Calculated properties

DFT (r2SCAN) run on cubic magnesium cobalt sulfide (MgCo2S4) (No. 227) finished: average longitudinal optical (LO) phonon energy = 38 meV
r²SCAN+rVV10 run on NaCrGeS3 (P21/m) finished: average spin moment ms per Cr site including the moments it induces = 3 μ_B
r²SCAN+rVV10 run on monoclinic Ba4PI2Br (No. 10) finished: unscreened Drude plasma energy = 2.79 eV, unscreened plasma energy (minimum over polarisation directions) = 2.59 eV, lowest-energy plasmon = 1.69 eV, transparency bandwidth above the plasmon resonance = 0.62 eV, solar-weighted absorptance of an optically thick sample = 62 %, light transmittance τv of a 10 nm layer = 86 %
DFT-PBEsol run on tetragonal WNi5Al4 (No. 123), +3% biaxial strain in the (001) plane, other dimensions held finished: electronic DOS in a window of about ±0.2 eV centered on the Fermi energy = 0.622 states/eV per atom, E(ε) − E(0) = 26.60 meV per atom, mean biaxial stress (tension positive) = 11.04 GPa
DFT (r2SCAN) run on La5Ru2Ga (I4/mcm) finished: ⟨q_Bader⟩(La) = 1.01 e, ⟨q_Bader⟩(Ru) = -1.65 e, ⟨q_Bader⟩(Ga) = -1.77 e
r²SCAN+rVV10 run on triclinic C8H13CuN5O7 (No. 2) finished: site-projected magnetic moment of Cu = 0.70 μ_B
r²SCAN+rVV10 run on Sn2Se3 (Pnma) (remark: elastically unstable) finished: calculated density = 5.64 g/cm^3
hybrid DFT (HSE06) run on triclinic PbTe7S8O32 (No. 1) finished: cell volume per atom = 15.5 Å^3/atom